Simulation summary

We ran PBEsol on VTa₃O₈ (#121) and found that its conventional cell volume is 244.3 Å³ and its number of formula units Z is 2. When SnKCsCl₆ (#119) is calculated with MACE-MPA-0 (machine-learned potential), the unit-cell volume is 580.6 Å³ and the number of formula units Z is 2. We ran r²SCAN on Sn₂Al₂O₅ (#13) and found that its conventional cell volume is 245.9 Å³ and its number of atoms in the cell is 18. We ran r²SCAN on Al2GaSb3 (R3) and found that its unit cell volume (hexagonal axes) is 1054 Å³, its number of atoms in the cell is 36 and its volume per atom is 29.26 Å³. When V₂ZrN (#65) is calculated with r²SCAN, the unit-cell volume is 107.1 Å³ and the number of atoms in the cell is 8. When Ni₃Fe₃Sb₂As (#174) is calculated with HSE06 (remark: not the ground state), the cell volume (9 atoms) is 137.0 Å³ and the volume per atom is 15.22 Å³. When Hf22TaNbO24N16 (Pm) is calculated with r2SCANh, the unit-cell volume is 883.2 Å³, the number of atoms in the cell is 64 and the volume per atom is 13.80 Å³. We ran mBEEF on Pd₄Te₃Se₅ (#156) and found that its unit cell volume (12 atoms) is 257.9 Å³. We ran PBEsol on Mg3BN3 (P63/m) and found that its unit cell volume is 141.3 Å³ and its number of formula units Z is 2. We ran r2SCAN+rVV10 on Ba₂CsI₅ (#14) and found that its unit-cell volume (Z = 4) is 1444 Å³ and its volume per atom is 45.11 Å³. When Nb₃MnCa₄N₈ (#166) is calculated with r²SCAN, the volume of the conventional unit cell (hexagonal axes, Z = 3) is 581.8 Å³ and the volume per atom is 12.12 Å³. We ran PBE+D3(BJ) on Cd2AsCl (R3m) and found that its cell volume (hexagonal axes) is 350.6 Å³ and its number of formula units Z is 3. We ran r²SCAN on ZnTlB₅O₁₀ (#14) and found that its unit-cell volume is 636.5 Å³ and its number of atoms in the cell is 68. When SnMgLi₂ (#225) is calculated with MS2, the volume of the unit cell is 291.1 Å³ and the number of formula units Z is 4. When Y2NS (R-3m) is calculated with r²SCAN, the cell volume (hexagonal axes, Z = 3) is 212.6 Å³. We ran PBEsol on MgHg₂STe₂ (#44) and found that its cell volume is 365.8 Å³ and its number of atoms in the cell is 12.